Calculated properties

Formula & Space group & Theory & Mean linear thermal expansion coefficient at 300 K [10⁻⁶/K] & Mean Grüneisen parameter at 300 K & Heat capacity at constant pressure at 300 K [J/(mol K)] & Entropy at 298.15 K [J/(mol K)] \\
\hline
Mg$_3$BeP$_2$N$_6$ & P1 & DFT-r2SCAN & 4.774 & 1.025 & 180.7 & 130.4 \\
TiIrGe & F-43m & PET-OMAD-S (machine-learned potential) & 8.430 & 1.812 & 71.52 & 102.42 \\